Computed values

## CoPt4 (I4/m)
r²SCAN with spin–orbit coupling results
magnetocrystalline anisotropy energy per unit volume: -2.61 MJ/m³
E_MCA: -1.2 meV per magnetic atom
spin contribution to the magnetization: 0.59 T

## Cu2InMnS4 (#121)
r²SCAN with spin–orbit coupling results
magnetocrystalline anisotropy energy per unit volume: -0.10 MJ/m³
E_MCA: -0.10 meV per magnetic atom
spin contribution to the magnetization: 0.29 T

## CoH3Lu (#63)
r²SCAN with spin–orbit coupling results
magnetocrystalline anisotropy energy per unit volume: 0.053 MJ/m³
E_MCA: 0.014 meV per magnetic atom

## Ba2MgRhO6 (Fm-3m)
r²SCAN with spin–orbit coupling results
magnetocrystalline anisotropy energy per unit volume: 0.52 MJ/m³
E_MCA: 0.42 meV per magnetic atom

## FeRh2Ti3 (#65)
r²SCAN with spin–orbit coupling results
magnetocrystalline anisotropy energy per unit volume: 0.13 MJ/m³
E_MCA: 0.071 meV per magnetic atom
spin contribution to the magnetization: 0.15 T

## Fe2Rh3Ir3 (Pmmm)
r²SCAN with spin–orbit coupling results
magnetocrystalline anisotropy energy per unit volume: 2.70 MJ/m³
E_MCA: 0.92 meV per magnetic atom

## Co5Pt (#38)
r²SCAN with spin–orbit coupling results
magnetocrystalline anisotropy energy per unit volume: 4.01 MJ/m³
E_MCA: 0.35 meV per magnetic atom
μ₀H_a: 6.3 T
hardness parameter κ: 1.40
upper bound on (BH)_max: 514 kJ/m³
spin contribution to the magnetization: 1.61 T

## chromium nitride (#71)
r²SCAN with spin–orbit coupling results
magnetocrystalline anisotropy energy per unit volume: 0.31 MJ/m³
E_MCA: 0.035 meV per magnetic atom

## Zr6VTe2 (P-62m)
r²SCAN with spin–orbit coupling results
magnetocrystalline anisotropy energy per unit volume: 0.18 MJ/m³
E_MCA: 0.22 meV per magnetic atom

## Cr4ScTi (#119)
r²SCAN with spin–orbit coupling results
magnetocrystalline anisotropy energy per unit volume: -0.38 MJ/m³
E_MCA: -0.055 meV per magnetic atom

## FeHfMgSc (#99)
r²SCAN with spin–orbit coupling results
magnetocrystalline anisotropy energy per unit volume: -0.37 MJ/m³
spin contribution to the magnetization: 0.14 T

## MoPt12Al3 (P4/mmm)
r²SCAN with spin–orbit coupling results
magnetocrystalline anisotropy energy per unit volume: 0.19 MJ/m³
E_MCA: 0.29 meV per magnetic atom

## AsCCr2 (#194)
r²SCAN with spin–orbit coupling results
magnetocrystalline anisotropy energy per unit volume: -0.29 MJ/m³
E_MCA: -0.043 meV per magnetic atom

## Ni15Y2Zn2 (#166)
r²SCAN with spin–orbit coupling results
magnetocrystalline anisotropy energy per unit volume: 0.39 MJ/m³
E_MCA: 0.039 meV per magnetic atom
μ₀H_a: 3.5 T
hardness parameter κ: 2.49
upper bound on (BH)_max: 16 kJ/m³
spin contribution to the magnetization: 0.28 T

## FeGaTa4 (#124)
r²SCAN with spin–orbit coupling results
magnetocrystalline anisotropy energy per unit volume: -4.66 MJ/m³
E_MCA: -2.9 meV per magnetic atom

## Ni4Pt3Ru (#12)
r²SCAN with spin–orbit coupling results
magnetocrystalline anisotropy energy per unit volume: 4.97 MJ/m³
E_MCA: 0.64 meV per magnetic atom
μ₀H_a: 18 T
hardness parameter κ: 3.66
upper bound on (BH)_max: 93 kJ/m³
spin contribution to the magnetization: 0.68 T

## MnPt6Ti (#123)
r²SCAN with spin–orbit coupling results
magnetocrystalline anisotropy energy per unit volume: -1.96 MJ/m³
E_MCA: -1.5 meV per magnetic atom
spin contribution to the magnetization: 0.47 T

## Cu3GeRh4 (#139)
r²SCAN with spin–orbit coupling results
magnetocrystalline anisotropy energy per unit volume: 0.067 MJ/m³
spin contribution to the magnetization: 0.15 T

## Ru3SiY2 (#166)
r²SCAN with spin–orbit coupling results
magnetocrystalline anisotropy energy per unit volume: 2.61 MJ/m³
E_MCA: 0.56 meV per magnetic atom

## TaTe8V3 (#187)
r²SCAN with spin–orbit coupling results
magnetocrystalline anisotropy energy per unit volume: -5.50 MJ/m³
E_MCA: -2.7 meV per magnetic atom
spin contribution to the magnetization: 0.06 T

## FeMn2Zr3 (#123)
r²SCAN with spin–orbit coupling results
magnetocrystalline anisotropy energy per unit volume: 0.75 MJ/m³
E_MCA: 0.17 meV per magnetic atom
μ₀H_a: 2.9 T
hardness parameter κ: 1.49
upper bound on (BH)_max: 86 kJ/m³
spin contribution to the magnetization: 0.66 T

## Ga4NbV2 (#139)
r²SCAN with spin–orbit coupling results
magnetocrystalline anisotropy energy per unit volume: -0.21 MJ/m³
E_MCA: -0.069 meV per magnetic atom

## CrIr6Ni (#123)
r²SCAN with spin–orbit coupling results
magnetocrystalline anisotropy energy per unit volume: -2.08 MJ/m³
E_MCA: -0.71 meV per magnetic atom
spin contribution to the magnetization: 0.09 T

## AgCl8Fe2Tl (#148)
r²SCAN with spin–orbit coupling results
magnetocrystalline anisotropy energy per unit volume: -0.15 MJ/m³
E_MCA: -0.14 meV per magnetic atom

## Ba3Fe2TiO9 (P63mc)
r²SCAN with spin–orbit coupling results
magnetocrystalline anisotropy energy per unit volume: -0.13 MJ/m³
E_MCA: -0.081 meV per magnetic atom

## CrN2Zn (#33)
r²SCAN with spin–orbit coupling results
magnetocrystalline anisotropy energy per unit volume: 0.036 MJ/m³
E_MCA: 0.010 meV per magnetic atom
spin contribution to the magnetization: 0.52 T

## ZrCo2Ga3 (P6/mmm)
r²SCAN with spin–orbit coupling results
magnetocrystalline anisotropy energy per unit volume: 0.12 MJ/m³
E_MCA: 0.032 meV per magnetic atom

## Li4CoSnO6 (C2)
r²SCAN with spin–orbit coupling results
magnetocrystalline anisotropy energy per unit volume: 0.080 MJ/m³
E_MCA: 0.054 meV per magnetic atom

## FeIrNbRh (#119)
r²SCAN with spin–orbit coupling results
magnetocrystalline anisotropy energy per unit volume: 1.83 MJ/m³
E_MCA: 0.66 meV per magnetic atom

## CrIn2Pt9 (#123)
r²SCAN with spin–orbit coupling results
magnetocrystalline anisotropy energy per unit volume: -0.035 MJ/m³
E_MCA: -0.041 meV per magnetic atom

## Hf2VAl3 (P63/mmc)
r²SCAN with spin–orbit coupling results
magnetocrystalline anisotropy energy per unit volume: 2.76 MJ/m³
E_MCA: 1.8 meV per magnetic atom
μ₀H_a: 30 T
hardness parameter κ: 8.14
upper bound on (BH)_max: 10 kJ/m³
spin contribution to the magnetization: 0.23 T

## Cu2FeInTe4 (#82)
r²SCAN with spin–orbit coupling results
magnetocrystalline anisotropy energy per unit volume: 0.46 MJ/m³
E_MCA: 0.64 meV per magnetic atom